DFT results

LuNbN₂ in #62; r²SCAN; unit-cell volume: 193.1 Å³; number of atoms in the cell: 16; volume per atom: 12.07 Å³
CsAuZrN₂ in #115; GGA-PBEsol; unit cell volume: 106.3 Å³; number of formula units Z: 1; volume per atom: 21.25 Å³
TiWO₅ in #26; GGA-PBEsol; unit cell volume (Z = 2): 224.0 Å³; volume per atom: 16.00 Å³
Sn₄S₇Se in #6; PET-OMAD-S+D3(BJ) (machine-learned potential); volume of the unit cell (12 atoms): 257.2 Å³
Pt₂Te in #194; CHGNet 0.3.0 (machine-learned potential); volume of the conventional unit cell (Z = 2): 119.4 Å³
wurtzite CdSe in P63mc; r²SCAN; unit cell volume: 116.0 Å³; number of atoms in the cell: 4
ZnSnO₃ in #167; r²SCAN; volume of the conventional unit cell (hexagonal axes, 30 atoms): 344.0 Å³
Y₂NiGe in #11; r²SCAN; cell volume: 173.8 Å³; number of atoms in the cell: 8
Ni9Al2Si in P4/mmm; GGA-PBEsol; unit cell volume: 128.5 Å³; number of formula units Z: 1
Cs₂AgAlH₆ in #225; revTPSS; cell volume: 580.6 Å³; number of atoms in the cell: 40; volume per atom: 14.51 Å³
Ba2ScBiO6 in R-3; MACE-MPA-0 (machine-learned potential); conventional cell volume (hexagonal axes): 458.8 Å³; number of atoms in the cell: 30; volume per atom: 15.29 Å³
15R-ZnS; MACE-MPA-0 (machine-learned potential); cell volume (hexagonal axes, 30 atoms): 606.9 Å³
Mo in #70; TM; unit cell volume (8 atoms): 127.0 Å³
TiAl₃ in #65; PET-OMat-S (machine-learned potential); cell volume V: 130.2 Å³; number of formula units Z: 2; volume per atom: 16.27 Å³
CuF in Pnma; r2SCAN+U; volume of the unit cell: 92.88 Å³; number of atoms in the cell: 8
WAl₂ in #225; GGA-PBE; unit cell volume (12 atoms): 227.4 Å³
Sc₃Pt₂Ag₃ in #189; GGA-PBEsol; unit-cell volume (Z = 1): 146.4 Å³
NaSr₂AsI₂ in #164; r²SCAN; volume of the unit cell: 212.5 Å³; number of formula units Z: 1
Ca₂GaPN₄ in #31; r²SCAN; volume of the conventional unit cell: 210.2 Å³; number of formula units Z: 2; volume per atom: 13.14 Å³
HfNbMo₆ in #123; GGA-PBEsol; volume of the unit cell: 128.2 Å³; number of atoms in the cell: 8
HgCd2S2Se in R3m; r²SCAN; unit cell volume (hexagonal axes): 481.2 Å³; number of atoms in the cell: 18; volume per atom: 26.73 Å³
Cu₂AlTeSe₂ in #36; r²SCAN; unit cell volume (24 atoms): 550.9 Å³; volume per atom: 22.95 Å³
AuBiW₂O₈ in #2; HSEsol; unit cell volume: 163.3 Å³; number of formula units Z: 1
Ba₄Zn in #139; AM05; volume of the unit cell (10 atoms): 418.4 Å³; volume per atom: 41.84 Å³
Cs2KMn3F9 in R3m; PBE+U; cell volume (hexagonal axes): 826.7 Å³; number of formula units Z: 3
TlBa₈InSb₆O₂₄ in #119; r2SCAN+rVV10; unit-cell volume (Z = 2): 1186 Å³; volume per atom: 14.82 Å³
Sr₂YBiSe₅ in #123; r²SCAN; conventional cell volume (9 atoms): 273.6 Å³
NaLiCl₂ in #33; r²SCAN; unit cell volume (16 atoms): 388.8 Å³; volume per atom: 24.30 Å³
RbNa₄Hf₃Ti₄Te₁₄ in #164; r²SCAN; unit cell volume: 761.0 Å³; number of atoms in the cell: 26; volume per atom: 29.27 Å³
La₂BiAlO₆ in #123; GGA-PBE; unit cell volume (10 atoms): 144.5 Å³
AlSb in P42/mnm; r²SCAN; volume of the conventional unit cell: 247.8 Å³; number of atoms in the cell: 8; volume per atom: 30.97 Å³
Ca₃Zr₂NbN₆ in #12; r²SCAN; cell volume (24 atoms): 307.9 Å³